Computed values

We ran HSE06+SOC on hole carriers in O19Sr7W4 [C2/m, monoclinic] (remark: The holes are so heavy that they may hop rather than move in bands, which the calculation assumes) and found that its Seebeck coefficient α for a doping density of 1e+18/cm³ at 600 K is 828 uV/K, its Seebeck coefficient α for a doping density of 1e+19/cm³ at 600 K is 630 uV/K, its Seebeck coefficient α for a doping density of 1e+20/cm³ at 600 K is 432 uV/K and its Seebeck coefficient α for a doping density of 1e+21/cm³ at 600 K is 234 uV/K.

We ran r²SCAN+SOC on negative charge carriers (e⁻) in In4N12P6S [Cm, monoclinic] (remark: The undoped crystal's own electrons and holes change the coefficient by 10 μV/K or more up to 10¹⁹ per cm³ at 900 K, and the second set's often at heavier doping and lower temperature too. Those values hang on the gap, and on giving electrons and holes the same relaxation time. r2SCAN usually makes a gap too narrow. HSE06 gives these bands a gap of 1.52 eV) and found that its Seebeck coefficient α for a doping density of 1e+18/cm³ at 600 K is -664 uV/K, its Seebeck coefficient α for a doping density of 1e+19/cm³ at 600 K is -466 uV/K, its Seebeck coefficient α for a doping density of 1e+20/cm³ at 600 K is -276 uV/K and its Seebeck coefficient α for a doping density of 1e+21/cm³ at 600 K is -117 uV/K.

When electrons in Pb6S5 [C2/m] is calculated with HSE06+SOC, the Seebeck coefficient α for a doping density of 1e+18/cm³ at 600 K is -15 uV/K, the Seebeck coefficient α for a doping density of 1e+19/cm³ at 600 K is -17 uV/K, the Seebeck coefficient α for a doping density of 1e+20/cm³ at 600 K is -35 uV/K and the Seebeck coefficient α for a doping density of 1e+21/cm³ at 600 K is -63 uV/K.

We ran HSE06+SOC on negative charge carriers (e⁻) in titanite-type CaGe2O5 [C2/c, monoclinic] and found that its Seebeck coefficient α for a doping density of 1e+18/cm³ at 600 K is -450 uV/K, its Seebeck coefficient α for a doping density of 1e+19/cm³ at 600 K is -256 uV/K and its Seebeck coefficient α for a doping density of 1e+20/cm³ at 600 K is -95 uV/K.

When hole carriers in O8Ti3Zn2 [C2/m, monoclinic] is calculated with r²SCAN+SOC, the Seebeck coefficient α for a doping density of 1e+18/cm³ at 600 K is 779 uV/K, the Seebeck coefficient α for a doping density of 1e+19/cm³ at 600 K is 580 uV/K, the Seebeck coefficient α for a doping density of 1e+20/cm³ at 600 K is 383 uV/K and the Seebeck coefficient α for a doping density of 1e+21/cm³ at 600 K is 190 uV/K.

We ran r²SCAN+SOC on holes in DyAgTe2 [P-421m] (remark: The undoped crystal's own electrons and holes change the coefficient by 10 μV/K or more up to 10¹⁸ per cm³ at 900 K, and the second set's often at heavier doping and lower temperature too. Those values hang on the gap, and on giving electrons and holes the same relaxation time. r2SCAN usually makes a gap too narrow. In the DFT code and without spin-orbit coupling, HSE06 gives these bands a gap of 1.42 eV) and found that its Seebeck coefficient α for a doping density of 1e+18/cm³ at 600 K is 542 uV/K, its Seebeck coefficient α for a doping density of 1e+19/cm³ at 600 K is 348 uV/K, its Seebeck coefficient α for a doping density of 1e+20/cm³ at 600 K is 180 uV/K and its Seebeck coefficient α for a doping density of 1e+21/cm³ at 600 K is 76 uV/K.

We ran HSE06+SOC on negative charge carriers (e⁻) in AgAsO5Ti [C2/c, monoclinic] and found that its Seebeck coefficient α for a doping density of 1e+18/cm³ at 600 K is -674 uV/K, its Seebeck coefficient α for a doping density of 1e+19/cm³ at 600 K is -477 uV/K, its Seebeck coefficient α for a doping density of 1e+20/cm³ at 600 K is -288 uV/K and its Seebeck coefficient α for a doping density of 1e+21/cm³ at 600 K is -133 uV/K.

When negative charge carriers (e⁻) in NbO4Sb [Pnna, orthorhombic] is calculated with r²SCAN+SOC, the Seebeck coefficient α for a doping density of 1e+18/cm³ at 600 K is -715 uV/K, the Seebeck coefficient α for a doping density of 1e+19/cm³ at 600 K is -517 uV/K, the Seebeck coefficient α for a doping density of 1e+20/cm³ at 600 K is -320 uV/K and the Seebeck coefficient α for a doping density of 1e+21/cm³ at 600 K is -141 uV/K.

We ran HSE06+SOC on hole carriers in BeMgTe2 [P-4m2, tetragonal] and found that its Seebeck coefficient α for a doping density of 1e+18/cm³ at 600 K is 547 uV/K, its Seebeck coefficient α for a doping density of 1e+19/cm³ at 600 K is 354 uV/K, its Seebeck coefficient α for a doping density of 1e+20/cm³ at 600 K is 194 uV/K and its Seebeck coefficient α for a doping density of 1e+21/cm³ at 600 K is 80 uV/K.

We ran r²SCAN+SOC on hole carriers in Ca2GaGeN [P2_1/m, monoclinic] (remark: The undoped crystal's own electrons and holes change the coefficient by 10 μV/K or more up to 10¹⁹ per cm³ at 300 K, up to 10¹⁹ at 600 K and up to 10²⁰ at 900 K, and the second set's often at heavier doping and lower temperature too. Those values hang on the gap, and on giving electrons and holes the same relaxation time. r2SCAN usually makes a gap too narrow. HSE06 gives these bands a gap of 0.42 eV) and found that its Seebeck coefficient α for a doping density of 1e+18/cm³ at 600 K is 94 uV/K, its Seebeck coefficient α for a doping density of 1e+19/cm³ at 600 K is 124 uV/K and its Seebeck coefficient α for a doping density of 1e+20/cm³ at 600 K is 128 uV/K.

We ran r²SCAN+SOC on negative charge carriers (e⁻) in S3Se2Sr6Te [C2/m, monoclinic] and found that its Seebeck coefficient α for a doping density of 1e+18/cm³ at 600 K is -583 uV/K, its Seebeck coefficient α for a doping density of 1e+19/cm³ at 600 K is -386 uV/K, its Seebeck coefficient α for a doping density of 1e+20/cm³ at 600 K is -197 uV/K and its Seebeck coefficient α for a doping density of 1e+21/cm³ at 600 K is -56 uV/K.

When negative charge carriers (e⁻) in O3SeSr [P2_1/m, monoclinic] is calculated with r²SCAN+SOC, the Seebeck coefficient α for a doping density of 1e+18/cm³ at 600 K is -724 uV/K, the Seebeck coefficient α for a doping density of 1e+19/cm³ at 600 K is -526 uV/K, the Seebeck coefficient α for a doping density of 1e+20/cm³ at 600 K is -330 uV/K and the Seebeck coefficient α for a doping density of 1e+21/cm³ at 600 K is -148 uV/K.